DFT results

PBEsol+DMFT gives MoSi₅C₆ (space group #156) a calculated band gap of 0.00 eV.
HSE06 hybrid DFT gives HgZn3S2Te2 (space group R3m) a calculated band gap of 0.24 eV.
evGW@r2SCAN predicts that KIrSe2 (space group R-3m) has a calculated band gap of 1.90 eV.
HSE06 hybrid DFT predicts that Ba₂GaTaO₆ (space group #225) has a calculated band gap of 5.52 eV.
r2SCAN+rVV10 gives C27H27NO4 (space group P1) a calculated band gap of 4.08 eV.
HSE06 hybrid DFT gives MoCrB₂ (space group #38) a calculated band gap of 0.00 eV.
evGW@r2SCAN predicts that ordered Cd₀.₅Zn₀.₅S (space group #186) has a calculated band gap of 2.91 eV.
HSE06 hybrid DFT gives C₁₈H₁₃Br₂Cl (space group #5) a calculated band gap of 3.63 eV.
HISS+SOC gives Ir₄AgCu (space group #38) (ε_[010] = -2.4%, uniaxial) a calculated band gap of 0.00 eV.
HSE06 hybrid DFT gives Na2UTiO6 (space group R3) a calculated band gap of 4.05 eV.
Experimentally, bulk Ni3Al (Cu3Au type, Pm-3m) has a band gap of 0 eV (a metal, no gap). HSEsol predicts that the (311) surface of gamma′-Ni3Al (space group Pm-3m) (5.3 Å film) has a calculated band gap of 0.00 eV.
r2SCAN meta-GGA gives half-Heusler YNiBi (space group #216) (-1% (001) biaxial strain) a calculated band gap of 0.26 eV.
HSE06 hybrid DFT predicts that CaV2(HPO4)(PO4)2 (space group P21/c) has a calculated band gap of 2.87 eV.
r2SCAN+rVV10 predicts that ordered Hf₀.₅Zr₀.₅Fe₂ (space group #216) (ε_[001] = +2%, uniaxial) has a calculated band gap of 0.00 eV.
HSE06 hybrid DFT predicts that DyPtSb (space group F-43m) has a calculated band gap of 0.00 eV.